DFT results

C1 Hf2 N1 in P4/mmm by rSCAN (remark: doubtful: it includes the strain energy of another functional's geometry) → ΔH_mix relative to HfC (Fm-3m) and HfN (Fm-3m) -75.88 meV atom⁻¹